Al5AsTe2Se2 (space group Immm) by PBEsol => average distance between Te and its 6 nearest neighbours 2.831 Å